Simulation summary

Crystal, Space group, Case, Theory, Remark, Energy of formation [eV/atom], measured
AgTaF6, No. 12, -, r2SCAN, -, -3.0, -
ZnB2S4O16, P21/c, -, r2SCAN, -, -1.6, -
MnW5, Cmmm, spins ferromagnetic, PBEsol, -, 0.1, -
TaCo3Zn2, No. 65, -, r2SCAN, -, -0.1, -
Ga2TeSe2, No. 9, -, r2SCAN+rVV10, -, -0.6, -
Sr(OH)2, Pnma, -, "PET-OMat (a learned potential that was trained on PBE), at its own relaxed structure and not DFT's", -, -1.8, formation enthalpy = -959 kJ/mol (298 K)
SrTa2S6, No. 162, -, r2SCAN+D3(BJ), doubtful: it includes the strain energy of another functional's geometry, -1.5, -
CsLuW2O8, No. 13, -, r2SCAN, -, -2.7, -
Mg3Se2S, No. 9, -, r2SCAN, -, -1.5, -
C26H26O2N10S14, No. 2, -, HSE06+D3, -, 0.0, -
Sc2Se2Te, R3m, -, rVV10, -, -1.5, -
CuBeAlWN4, No. 82, -, r2SCAN, -, -0.8, -